Calculated properties

Crystal & Symmetry & Method & Result \\
\hline
ZnSe (zinc(II) selenide) & P6222 & vdW-DF3-opt1 & conventional cell volume (6 atoms) 121.9 Å³ \\
cotunnite-type thorium(IV) sulfide & - & BLYP & conventional cell volume 289.3 Å³; number of formula units Z 4; volume per atom 24.11 Å³ \\